Ti₂SiGe [No. 65] by GGA-PBE (remark: doubtful: it includes the strain energy of another functional's geometry) -> heat of formation -0.48 eV per atom
RbLiWO4 [I-4] by r²SCAN -> average volume per atom 18.6 Å3/atom